1. TiCoSi [P-62m]: SG4 unit cell volume (Z = 3) 113.2 Å³, volume per atom 12.58 Å³
2. CuS [P42/mmc]: PBEsol unit cell volume 69.49 Å³, number of formula units Z 2, volume per atom 17.37 Å³